compound & symmetry & system & theory & remark & result \\
\hline
MgSO4 & Cmcm, orthorhombic & point defect Vac_Mg & r2SCAN with HSE06 band edges & further charges may be stable & unpaired electrons (charge -1) 1; unpaired electrons (charge -2) 0.00 \\
Cu2Al2TeSe3 & C2, monoclinic & point defect H_i & r2SCAN with HSE06 band edges & - & unpaired electrons (charge +1) 0.00; unpaired electrons (charge 0) 1; unpaired electrons (charge -1) 0.00 \\
rock-salt SrO & Fm-3m & O vacancy & r2SCAN with HSE06 band edges & further charges may be stable & unpaired electrons (charge +2) 0.00; unpaired electrons (charge +1) 1; unpaired electrons (charge 0) 0.00 \\
La4Zr3O12 & P1, triclinic & point defect Vac_O, Wyckoff position 1a (0.66, 0.49, 0.18) & r2SCAN with HSE06 band edges & - & unpaired electrons (charge +2) 0.00; unpaired electrons (charge +1) 1; unpaired electrons (charge 0) 0.00; unpaired electrons (charge -1) 1; unpaired electrons (charge -2) 0.00 \\
perovskite LaLuO3 & - & point defect Zr_La & r2SCAN with HSE06 band edges & - & unpaired electrons (charge +1) 0.00; unpaired electrons (charge 0) 1; unpaired electrons (charge -1) 0.00; unpaired electrons (charge -2) 1 \\
SrLaSbTe & R3m, rhombohedral & point defect Vac_La & r2SCAN+rVV10 with HSE06 band edges & further charges may be stable & unpaired electrons (charge +2) 1; unpaired electrons (charge +1) 0.00; unpaired electrons (charge -3) 0.00 \\
MgBe2S3 & Cc & Al on Mg's site & r2SCAN with HSE06 band edges & further charges may be stable & unpaired electrons (charge +1) 0.00; unpaired electrons (charge 0) 1 \\
chalcopyrite ZnSiP2 & I-42d & Zn on Si's site & r2SCAN with HSE06 band edges & - & unpaired electrons (charge 0) 0.00; unpaired electrons (charge -1) 1; unpaired electrons (charge -2) 0.00 \\